Mg<sub>6</sub>Ge<sub>2</sub>Si (Immm, no. 71), T/K = 300 by r2SCAN → 3rd-order/2nd-order force ratio in percent for thermal displacements with classical statistics 19, 4ph percentage of the scattering rate of heat-carrying modes 6, coherences' conductivity κ<sub>C</sub> as a percentage of total lattice thermal conductivity 5
YCu2Pb (Fm-3m) by PET-OMAD-S (machine-learned potential) → G<sub>VRH</sub> 27.47 GPa, E<sub>Hill</sub> 74.00 GPa, elastic stiffness constant C<sub>11</sub> 105.9 GPa, elastic stiffness constant C<sub>12</sub> 67.96 GPa, elastic stiffness constant C<sub>44</sub> 35.18 GPa, VRH Poisson's ratio 0.347
ZrFeRhSi<sub>2</sub> (I-4m2, no. 119) by r2SCAN → principal EFG component V<sub>zz</sub> at the Rh site 3.03 ×10²¹ V/m², Rh-site field-gradient asymmetry parameter 0.26, principal EFG component V<sub>zz</sub> at the Si site 1.02 ×10²¹ V/m², Si-site field-gradient asymmetry parameter 0.60
HfSiO4 (I41/amd), interstitial Na by r2SCAN with HSE06 band edges → spectral width of the emission at T = 300 K (h⁺ capture, initial q = 0) 0.54 eV
Ti4CrPd3 (P4/mmm) by r2SCAN → Bader volume averaged over Ti sites 10.9 Å³, Bader volume averaged over Cr sites 16.6 Å³, Bader volume averaged over Pd sites 20.7 Å³
C11H11N3O (P-1) by r2SCAN+rVV10 → occupation n_2p per N atom 3.5, VBM-referenced center of mass of the occupied N 2p partial DOS -4.30 eV
P6/mmm SrPd5(10-10) on P4mm BaTiO3(100), fit 2 by r2SCAN+rVV10 → shortest interatomic distance across the interface 2.13 Å, interface dipole barrier -1.29 eV
Nb<sub>2</sub>O<sub>5</sub> (100) with a TiGe<sub>2</sub> (001) overlayer by r2SCAN+rVV10 with HSE06 band edges (remark: this method failed a lab check: a barrier's change between two metals on one substrate) → Φ<sub>Bn</sub> 0.751 eV, Φ<sub>Bp</sub> 3.36 eV
NaCl·2H<sub>2</sub>O (P2<sub>1</sub>/c, no. 14) by r2SCAN+rVV10 → electron effective mass 0.48 mₑ
La<sub>2</sub>SbN (Pnma, no. 62) by r2SCAN+rVV10 → principal EFG component V<sub>zz</sub> at the Sb site 8.57 ×10²¹ V/m², Sb-site field-gradient asymmetry parameter 0.31, absolute value of the nuclear quadrupole coupling constant of antimony 112 MHz, highest zero-field quadrupole resonance frequency of the Sb nuclei 33.1 MHz, principal EFG component V<sub>zz</sub> at the N site -1.87 ×10²¹ V/m², N-site field-gradient asymmetry parameter 0.83
SrHg<sub>3</sub> (P6<sub>3</sub>/mmc, no. 194) by r2SCAN+rVV10 → DOS within ~0.4 eV of E<sub>F</sub> 0.522 states/eV per atom
ZrPdCuSn (F-43m) by PBEsol → frequency of the lowest Γ-point optical mode (negative values denote imaginary frequencies) 110.3 cm⁻¹
CaAg<sub>2</sub>Zn<sub>4</sub> (I4/mmm, no. 139) by r2SCAN → abs. cross section per particle volume (small sphere in water, 400–700 nm) 16 μm²/μm³, abs. cross section per particle volume (small sphere in water, 700–1350 nm) 4.3 μm²/μm³
LaYPd4Sn2 (R-3m) by r2SCAN → abs. cross section per particle volume (small sphere in water, 400–700 nm) 23 μm²/μm³, abs. cross section per particle volume (small sphere in water, 700–1350 nm) 8.7 μm²/μm³
SiGe (P-6m2) by MACE-MPA-0 (machine-learned potential) → V/N 21.8 Å³/atom
C<sub>14</sub>H<sub>14</sub>N<sub>4</sub>O<sub>2</sub> (P2<sub>1</sub>/c, no. 14) by r2SCAN+rVV10 → NN H–N separation 1.03 Å, NN C–H separation 1.08 Å, NN C–O separation 1.24 Å, NN C–N separation 1.34 Å, first-neighbor distance r(C–C) 1.39 Å
Ca<sub>2</sub>Au<sub>4</sub>Al<sub>3</sub>Ge (P-4m2, no. 115) by r2SCAN → incompressibility 87 GPa
As<sub>22</sub>Ge<sub>14</sub>Se<sub>64</sub> glass by r2SCAN+rVV10 (remark: a learned potential made the glass) → average Z*(As) 1.68 e, average Z*(Ge) 2.45 e, average Z*(Se) -1.11 e
Ba2NiPtO6 (P3m1) by PBEsol → unit cell dimension a 5.607 Å, lattice parameter c 5.177 Å, ρ 7.358 g/cm^3, avg. NN distance r<sub>NN</sub> 2.077 Å
La<sub>3</sub>NbO<sub>7</sub> (Cmcm, no. 63), uniaxial strain ∥ [010]: +0.8% by HSE06 → maximum first-shell bond length around niobium 1.994 Å, average lateral strain -0.162 %
Na<sub>2</sub>Ba(SeO<sub>3</sub>)<sub>2</sub> (P-1, no. 2) by HSE06 → computed direct gap E<sub>g</sub>^dir 5.77 eV, computed electronic band gap E<sub>g</sub> with SOC included 5.69 eV
FeCo<sub>3</sub>Ga<sub>2</sub> (P-3m1, no. 164) by r2SCAN → orbital-resolved DOS at E<sub>F</sub> for Fe 3d (eV⁻¹ per Fe atom) 0.11, orbital-resolved DOS at E<sub>F</sub> for Co 3d (eV⁻¹ per Co atom) 0.32, orbital-resolved DOS at E<sub>F</sub> for Ga 4s (eV⁻¹ per Ga atom) 0.017, orbital-resolved DOS at E<sub>F</sub> for Ga 4p (eV⁻¹ per Ga atom) 0.15
AuInGa (P4/nmm, no. 129) by r2SCAN → abs. cross section per particle volume (small sphere in water, 400–700 nm) 8.8 μm²/μm³, abs. cross section per particle volume (small sphere in water, 700–1350 nm) 3.8 μm²/μm³
Zn<sub>4</sub>SeS<sub>3</sub> (P-43m, no. 215) by r2SCAN (remark: signs depend on the cell's orientation) → electro-optical coefficient r41 1.93 pm/V
monoclinic ZrO<sub>2</sub> (P2<sub>1</sub>/c, no. 14), Ta–Hf complex (Ta<sub>Zr</sub>–Hf<sub>Zr</sub>) by HSE06 → pair binding energy (Fermi level at the host's own trapped hole's level, positive means attraction) 0.01 eV, pair binding energy (Fermi energy at mid-gap, positive means attraction) 0.01 eV, pair binding energy (Fermi energy at the conduction band edge, positive means attraction) 0.00 eV, pair binding energy (neutral defects, positive means attraction) 0.00 eV
CaInGaF<sub>6</sub> (P312, no. 149) by r2SCAN (remark: signs depend on the cell's orientation) → ionic contribution to the Pockels coefficient r<sub>41</sub> 1.51 pm/V, ionic contribution to the Pockels coefficient r<sub>22</sub> -1.22 pm/V
Ba<sub>3</sub>PbBi<sub>6</sub>Se<sub>13</sub> (P2<sub>1</sub>/m, no. 11) by r2SCAN+rVV10 → VBM-referenced center of mass of the occupied Bi 6s partial DOS -10.34 eV, occupation n_6p per Bi atom 2.3, occupation n_4p per Se atom 4.8, VBM-referenced center of mass of the occupied Se 4p partial DOS -2.07 eV
La14ScSn (P4/mmm) by r2SCAN → Sc-site field-gradient asymmetry parameter 0.00, Sn-site field-gradient asymmetry parameter 0.00
TaON (C2/m) by r2SCAN, Reuss's bound at 300 K → bulk modulus in the Reuss approximation at T = 300 K from the r2SCAN meta-GGA 235.3 GPa
Mg5Zn2In (Fmmm), Au substituting for In, 1 in 4 by N12 → DOS within ~0.4 eV of E<sub>F</sub> 0.359 states/eV per atom
Dy4N2Te3 (P21/c) by HSE06 (remark: 4f levels left out) → computed bandgap 2.22 eV
YLiO<sub>2</sub> (R-3m, no. 166) by MACE-MPA-0 (machine-learned potential) (remark: without LO-TO splitting) → highest phonon wavenumber at q = 0 (without LO–TO splitting) 798 cm⁻¹